Simulation summary

Compound, Space group, Theory, Remark, Result
Sc₂Ir₃Al₉, Cmcm, r²SCAN, -, net moment per formula unit 0.00 μB
arsenopyrite-type FeSbS, -, r²SCAN, -, magnetic moment 0.00 μB/formula unit
CrVTcO₆, P4₂nm, r2SCAN+U, -, magnetic moment per formula unit 6.00 μB
Sr8Mn2FeN8, C2/m, r²SCAN, the magnetic order is undecided, magnetic moment per formula unit 0.00 μB